Computed values

## monoclinic Nb<sub>2</sub>O<sub>9</sub>Pb<sub>3</sub>Zr (Cm, No. 8)
r2SCAN results
mean first-shell distance at the Nb site: 2.029 Å